According to GFN1-xTB (tight binding), Pb₂Se₃ (C2/c, #15) (remark: doubtful: it relaxed to a cell whose proportions differ from the given one's by over 8%) has a cell volume V of 512.9 Å³ and a number of formula units Z of 4. At the PBEsol level, Hf₃PAs (Cmcm, #63) shows a cell volume V (Z = 4) of 379.2 Å³. At the PBE+U level, ordered Ba₀.₈Ca₀.₂CrO₃ (P4/m, #83) shows a cell volume V of 307.5 Å³ and a number of atoms in the cell of 25. At the HSE06 level, U2AsN2 (P-3m1) shows a cell volume V (Z = 1) of 86.03 Å³. According to r2SCAN, LiRh2Ge (Fm-3m) has a cell volume V of 201.3 Å³ and a number of atoms in the cell of 16. At the OFR2 level, half-Heusler TiNiSb shows a cell volume V (12 atoms) of 203.9 Å³. At the PET-OMat-S (machine-learned potential) level, Sc₃VIr₁₂ (Im3̄m, #229) shows a cell volume V of 481.4 Å³, a number of atoms in the cell of 32 and a volume per atom of 15.04 Å³. At the r2SCAN level, La₂Sb (P4/nmm, #129) shows a cell volume V (Z = 2) of 201.0 Å³. According to SevenNet-l3i5 (machine-learned potential), MgMnSe₂ (P4̄m2, #115) has a cell volume V (Z = 1) of 106.3 Å³. At the optB88-vdW level, Pb₃SrO₄ (Cmmm, #65) shows a cell volume V of 287.4 Å³, a number of formula units Z of 2 and a volume per atom of 17.96 Å³. At the r2SCAN+rVV10 level, C4H6N6O3 (C2/c) shows a cell volume V (76 atoms) of 699.2 Å³. At the PBEsol level, ordered Rb₂PdSe₁.₅S₀.₅ (Cm, #8) shows a cell volume V of 557.5 Å³, a number of atoms in the cell of 20 and a volume per atom of 27.87 Å³.